Computed values

When Cs2BaW2O8 (R-3m) is calculated with DFT-r2SCAN, the unit cell volume (hexagonal axes, 39 atoms) is 778.8 Å³. We ran DFT-PBEsol on ordered Zr0.5Ti0.5N (C2/m) and found that its unit cell volume (24 atoms) is 255.2 Å³ and its volume per atom is 10.63 Å³. When ordered Hf0.5Zr0.5S2 (I-4m2) is calculated with LAK, the unit cell volume is 297.4 Å³, the number of atoms in the cell is 12 and the volume per atom is 24.78 Å³. We ran MACE-MPA-0 (machine-learned potential) on Zn4Pd4EuSrBa2 (C2/m) and found that its unit cell volume (Z = 2) is 613.2 Å³. We ran DFT-PBEsol on TiSnO3 (Amm2) and found that its unit cell volume is 124.2 Å³ and its number of formula units Z is 2. We ran r²SCAN+D3(BJ)-ATM on In4ZnMgO8 (R3m) and found that its unit cell volume (hexagonal axes) is 526.1 Å³ and its number of atoms in the cell is 42. When Li2Cs2GeO4 (Ibam) is calculated with DFT-r2SCAN, the unit cell volume (36 atoms) is 580.3 Å³. We ran PBEsol+D3(BJ) on Al2GaNP2 (P3m1) and found that its unit cell volume (6 atoms) is 98.71 Å³.